First-principles data

formula  symmetry  method  isochoric molar heat capacity at 50 K [J/(mol K)]  isochoric molar heat capacity at 100 K [J/(mol K)]  isochoric molar heat capacity at 200 K [J/(mol K)]  isochoric molar heat capacity at 298 K [J/(mol K)]  isochoric molar heat capacity at 600 K [J/(mol K)]  isochoric molar heat capacity at 1000 K [J/(mol K)]
Al2WO6  #136  DFT (r2SCAN)  10.8  40.5  108.9  152.1  200.7  215.1
C7H5N  #7  r²SCAN+rVV10  32  56  88  122  203  254